Simulation summary

HSE06 hybrid DFT predicts that Sr on Sn's site in SrSnO3 [Imma] (remark: further charges may be stable; The perfect crystal gains by a distortion that a defect or a carrier set off in another calculation, so it is probably unstable at 0 K, and these numbers are for the undistorted form) has an ε(+2/+1) − E_v of 0.31 eV, an E_c − ε(+2/+1) of 3.16 eV, an ε(+1/0) − E_v of 0.73 eV, an E_c − ε(+1/0) of 2.74 eV, an ε(0/−2) − E_v of 1.03 eV and an E_c − ε(0/−2) of 2.44 eV.

HSE06 hybrid DFT predicts that Sr vacancy in Sr3BN3 [P4/mmm] (site 2h at 0.5 0.5 0.29) has an ε(0/−1) − E_v of 0.03 eV, an E_c − ε(0/−1) of 1.30 eV, an ε(−1/−2) − E_v of 0.12 eV and an E_c − ε(−1/−2) of 1.21 eV.

r2SCAN with HSE06 band edges gives iron at the gallium position (FeGa) in GaAl₃N₄ [Pm, #6] an ε(+2/+1) − E_v of 0.33 eV, an E_c − ε(+2/+1) of 4.60 eV, an ε(+1/0) − E_v of 0.97 eV, an E_c − ε(+1/0) of 3.96 eV, an ε(0/−1) − E_v of 3.65 eV and an E_c − ε(0/−1) of 1.28 eV.

r2SCAN meta-GGA gives interstitial Ni in amorphous SiO2 (mean over sites) (remark: the same calculation in HSE06 failed its lab check; a learned potential made the glass) an ε(+2/+1) − E_v of 1.07 eV and an ε(+1/0) − E_v of 3.65 eV.

HSE06 hybrid DFT predicts that aluminum at the magnesium position (AlMg) in Mg₂TiO₄ [P4₁22, #91] (site 4a at 0 0.25 0) (remark: further charges may be stable) has an ε(+1/0) − E_v of 4.27 eV and an E_c − ε(+1/0) of 0.96 eV.

r2SCAN with HSE06 band edges gives the tellurium self-interstitial (Teᵢ) in BaGeTeO₆ [P6̄c2, #188] an ε(+4/+3) − E_v of 0.94 eV, an E_c − ε(+4/+3) of 4.01 eV, an ε(+3/+2) − E_v of 1.32 eV, an E_c − ε(+3/+2) of 3.63 eV, an ε(+2/+1) − E_v of 2.92 eV and an E_c − ε(+2/+1) of 2.03 eV.

r2SCAN with HSE06 band edges gives fluorine at the oxygen position (FO) in pyrochlore In₂Ge₂O₇ (site 48f at 0.42 0.12 0.12) (remark: further charges may be stable) an ε(+1/0) − E_v of 3.08 eV and an E_c − ε(+1/0) of 0.01 eV.

PBE0 predicts that Li on Zn's site next to a vacancy of Ga in InGaZnO4 [P2/m] (an ordered alloy) (remark: Li_Zn–v_Ga(0) can rearrange into a lower defect; the host may rearrange around Li_Zn–v_Ga(-1); Li_Zn–v_Ga can rearrange into a lower defect) has an ε(0/−1) − E_v of 2.02 eV.

HSE06 hybrid DFT gives the magnesium-carbon pair (Mg_C–Cᵢ) in diamond (C) (remark: Mg_C–C_i(+2) has rearranged away from the named sites; Mg_C–C_i(+1) has rearranged away from the named sites) an ε(+2/+1) − E_v of 2.31 eV and an E_c − ε(+2/+1) of 3.00 eV.

HSE06 hybrid DFT gives fluorine at the sulfur position (FS) in AgGaGeS₄ [I4̄, #82] an ε(+1/−1) − E_v of 1.64 eV and an E_c − ε(+1/−1) of 1.43 eV.

HSE06 hybrid DFT predicts that a barium antisite on the hafnium site (BaHf) in Ba₂HfO₄ [I4/mmm, #139] has an ε(0/−2) − E_v of 1.73 eV and an E_c − ε(0/−2) of 3.13 eV.

HSE06 hybrid DFT predicts that S vacancy in BaAl4S7 [Pmn21] (site 2a at 0 0.86 0.52) (remark: further charges may be stable) has an ε(+2/0) − E_v of 1.68 eV and an E_c − ε(+2/0) of 2.47 eV.

r2SCAN meta-GGA gives phosphorus at the scandium position (PSc) in amorphous Sc₀.₄O₀.₆ (mean over sites) (remark: the same calculation in HSE06 failed its lab check; a learned potential made the glass) an ε(+2/+1) − E_v of 3.75 eV, an ε(+1/0) − E_v of 1.99 eV, an ε(0/−1) − E_v of 3.95 eV and an ε(+2/0) − E_v of 2.87 eV.

HSE06 hybrid DFT predicts that nickel at the strontium position (NiSr) in SrSeO₃ [P2₁/m, #11] has an ε(+1/0) − E_v of 0.14 eV, an E_c − ε(+1/0) of 5.00 eV, an ε(0/−1) − E_v of 3.87 eV, an E_c − ε(0/−1) of 1.28 eV, an ε(−1/−2) − E_v of 4.68 eV and an E_c − ε(−1/−2) of 0.47 eV.

HSE06 hybrid DFT predicts that interstitial hydrogen (Hᵢ) in CsSi(P₂O₇)F [P2₁, #4] has an ε(+1/−1) − E_v of 4.01 eV and an E_c − ε(+1/−1) of 3.26 eV.

HSE06 hybrid DFT predicts that Cl on O's site in CaWO4 [I41/a] (remark: further charges may be stable) has an ε(+1/0) − E_v of 3.70 eV and an E_c − ε(+1/0) of 1.99 eV.

DD-RSH-CAM gives a fluorine vacancy (VF) in Li₂HfF₆ [P3̄1m, #162] (remark: further charges may be stable) an ε(+1/0) − E_v of 10.59 eV, an E_c − ε(+1/0) of 3.53 eV, an ε(0/−1) − E_v of 11.84 eV and an E_c − ε(0/−1) of 2.28 eV.

r2SCAN with HSE06 band edges predicts that nitrogen at the oxygen position (NO) in Ba₃MgNb₂O₉ [P3̄m1, #164] (site 3e at 0.5 0 0) has an ε(0/−1) − E_v of 1.78 eV and an E_c − ε(0/−1) of 2.50 eV.

r2SCAN with HSE06 band edges predicts that a germanium antisite on the tellurium site (GeTe) in SrGeTeO₆ [P312, #149] (remark: further charges may be stable) has an ε(−1/−2) − E_v of 2.94 eV and an E_c − ε(−1/−2) of 2.19 eV.

HSE06 hybrid DFT predicts that a fluorine vacancy (VF) in Na₂UF₈ [I4/mmm, #139] has an ε(+1/0) − E_v of 2.86 eV and an E_c − ε(+1/0) of 1.81 eV.

HSE06 hybrid DFT predicts that a zinc antisite on the selenium site (ZnSe) in Mg₄ZnSe₅ [R3m, #160] (site 3a at 0 0 0.95) (remark: further charges may be stable) has an ε(+2/0) − E_v of 2.14 eV and an E_c − ε(+2/0) of 0.91 eV.

HSE06 hybrid DFT gives carbon at the oxygen position (CO) in Y₂MoO₃(SeO₃)₃ [P1̄, #2] (site 2i at 0.08 0.6 0.38) an ε(+4/+2) − E_v of 1.86 eV, an E_c − ε(+4/+2) of 2.32 eV, an ε(+2/+1) − E_v of 2.45 eV and an E_c − ε(+2/+1) of 1.73 eV.

r2SCAN with HSE06 band edges predicts that silicon at the aluminum position (SiAl) in hexagonal SrAl₂O₄ [P6₃, #173] (site 6c at 0.02 0.34 0.7) has an ε(+1/−1) − E_v of 5.60 eV.

HSE06 hybrid DFT predicts that a nitrogen vacancy (VN) in Zn₄P₆N₁₂S [I4̄3m, #217] (remark: further charges may be stable) has an ε(+3/+1) − E_v of 0.30 eV, an E_c − ε(+3/+1) of 5.52 eV, an ε(+1/−1) − E_v of 3.03 eV, an E_c − ε(+1/−1) of 2.80 eV, an ε(−1/−2) − E_v of 5.53 eV and an E_c − ε(−1/−2) of 0.30 eV.

r2SCAN with HSE06 band edges predicts that the molybdenum self-interstitial (Moᵢ) in Y₂Mo₄O₁₅ [P2₁/c, #14] has an ε(+6/+5) − E_v of 0.38 eV, an E_c − ε(+6/+5) of 4.42 eV, an ε(+5/+4) − E_v of 1.17 eV, an E_c − ε(+5/+4) of 3.63 eV, an ε(+4/+3) − E_v of 1.69 eV and an E_c − ε(+4/+3) of 3.11 eV.

HSE06 hybrid DFT gives Si on Ga's site in Ga5As3S3 [Pmm2] (site 2g at 0 0.35 0.03) (remark: further charges may be stable) an ε(+1/−1) − E_v of 1.68 eV and an E_c − ε(+1/−1) of 0.03 eV.

r2SCAN+rVV10 with HSE06 band edges gives N on S's site in RbNaS [P4/nmm] an ε(+2/+1) − E_v of 0.32 eV, an E_c − ε(+2/+1) of 3.15 eV, an ε(+1/0) − E_v of 1.15 eV, an E_c − ε(+1/0) of 2.32 eV, an ε(0/−1) − E_v of 2.84 eV and an E_c − ε(0/−1) of 0.62 eV.

DD-RSH-CAM predicts that interstitial hydrogen (Hᵢ) in BaSi₇N₁₀ [Pc, #7] has an ε(+1/−1) − E_v of 3.84 eV and an E_c − ε(+1/−1) of 2.47 eV.

r2SCAN with HSE06 band edges predicts that interstitial H in monoclinic Cu2GeS3 [Cc] has an ε(+1/−1) − E_v of 0.79 eV and an E_c − ε(+1/−1) of 0.41 eV.

r2SCAN with HSE06 band edges gives tin at the bismuth position (SnBi) in Ag₃BiCd₂O₆ [C2/m, #12] an ε(0/−1) − E_v of 0.27 eV and an E_c − ε(0/−1) of 0.49 eV.

DD-RSH-CAM gives a bismuth antisite on the dysprosium site (BiDy) in DyBi₂O₄I [P4/mmm, #123] (remark: further charges may be stable; 4f levels left out) an ε(+2/+1) − E_v of 0.05 eV, an E_c − ε(+2/+1) of 2.55 eV, an ε(+1/0) − E_v of 0.05 eV and an E_c − ε(+1/0) of 2.54 eV.

r2SCAN meta-GGA gives the boron-lithium pair (BMg–LiMg) in MgO [Fm3̄m, #225] an ε(0/−1) − E_v of 5.42 eV.